First-principles data

compound, space group, method, remark, result
TaTi5C6, P-3m1, r2SCAN meta-GGA, -, volume of the unit cell 123.8 Å³; number of formula units Z 1; volume per atom 10.32 Å³
Ge3Si, P3m1, DFT (PBEsol), -, volume of the unit cell 177.1 Å³; number of formula units Z 2
CSe2, C2/c, DFT-LDA, -, volume of the unit cell 313.4 Å³; number of atoms in the cell 12; volume per atom 26.12 Å³
Pd7Ag, Fm-3m, MACE-MPA-0 (machine-learned potential), -, volume of the unit cell 505.3 Å³; number of atoms in the cell 32
V2Fe, I4/mmm, rMS-RPBEl, doubtful, volume of the unit cell (6 atoms) 74.48 Å³
P4Se3, R3, r2SCAN+rVV10, -, volume of the unit cell (hexagonal axes) 621.0 Å³; number of atoms in the cell 21
In2GaBAs4, I-42m, r2SCAN meta-GGA, -, volume of the unit cell (Z = 2) 364.3 Å³
Na2ZnSnTe4, I-4, GAM, -, volume of the unit cell 624.9 Å³; number of formula units Z 2; volume per atom 39.06 Å³
V5O6, P-1, r2SCAN meta-GGA, -, volume of the unit cell 222.2 Å³; number of atoms in the cell 22
Bi2AlS4Cl, C2/m, HSE06+D3, -, volume of the unit cell (16 atoms) 334.6 Å³
LuCuO3, Pbcm, r2SCAN+U, -, volume of the unit cell (Z = 4) 231.4 Å³
CsB3O5, P212121, r2SCAN meta-GGA, -, volume of the unit cell 490.7 Å³; number of formula units Z 4